KAgTa2O6 (Fm-3m) by DFT (r2SCAN) -> cell volume V (Z = 4) 502.0 Å³
WTaAl2 (Cmmm) by DFT (r2SCAN) -> cell volume V 127.0 Å³, number of atoms in the cell 8
ScZr4In (Cmmm) by optPBE-vdW -> cell volume V 276.7 Å³, number of atoms in the cell 12
ZrTi2O (Cmmm) by DFT (PBEsol) -> cell volume V 115.2 Å³, number of formula units Z 2
In3Ga2B2P7 (R3m) by PET-OMat-S (machine-learned potential) -> cell volume V (hexagonal axes, 42 atoms) 857.0 Å³
LaCo2GeB (I4mm) by DFT (r2SCAN) -> cell volume V 152.7 Å³, number of formula units Z 2
Re2S3Te (P3m1) by PBE+D3(BJ) -> cell volume V 111.8 Å³, number of formula units Z 1
α-nitrogen (Pa-3) by HSE06+D3 (remark: doubtful: two programs disagree under rVV10) -> cell volume V (8 atoms) 170.6 Å³
AuCuSn2 (P3m1) by DFT (PBEsol) -> cell volume V 244.2 Å³, number of atoms in the cell 12, volume per atom 20.35 Å³
YAgAl (P-62m) by PET-OMat-S (machine-learned potential) -> cell volume V 193.2 Å³, number of atoms in the cell 9
K2AgSrCl5 (Cmc2_1) by r²SCAN+rVV10 -> cell volume V (Z = 4) 990.7 Å³, volume per atom 27.52 Å³
Pb5HgS4Se2 (P-6m2) by SevenNet-0 (machine-learned potential) -> cell volume V 408.2 Å³, number of formula units Z 1
fcc tin by DFT (PBE) -> cell volume V (4 atoms) 114.4 Å³
Hf2MoTiO8 (Pmm2) by DFT-LDA -> cell volume V (12 atoms) 119.7 Å³
Cu2Ga2TaSe5 (Pm) by r²SCAN+rVV10 -> cell volume V (40 atoms) 862.0 Å³
G-phase Zr6Co7Al16 by EAM (force field) -> cell volume V 1888 Å³, number of atoms in the cell 116
AgIn (P2/m) by DFT (r2SCAN) -> cell volume V 41.51 Å³, number of formula units Z 1
PbTe2 (I4/mcm) by MACE-MPA-0 (machine-learned potential) -> cell volume V 414.6 Å³, number of formula units Z 4
LaPd2Ga (P6_3/mmc) by DFT (r2SCAN) -> cell volume V 164.4 Å³, number of atoms in the cell 8
Mg2B (P-3m1) by OFR2 -> cell volume V 93.77 Å³, number of formula units Z 2, volume per atom 15.63 Å³
Y2NAs (P3m1) by DFT (PBEsol) -> cell volume V (Z = 1) 96.02 Å³
RbAs3F10 (Cm) by DFT (r2SCAN) -> cell volume V (28 atoms) 528.9 Å³, volume per atom 18.89 Å³
Au2InSb (P-1) by DFT (PBEsol) -> cell volume V 342.3 Å³, number of formula units Z 4
DyCuPb (F-43m) by DFT (PBEsol) -> cell volume V (Z = 4) 274.5 Å³